Simulation summary

Crystal	Symmetry	Method	Cell volume per atom [Å³ per atom]
Ti3MoNi2	P4/mmm	SevenNet-l3i5 (machine-learned potential)	14.3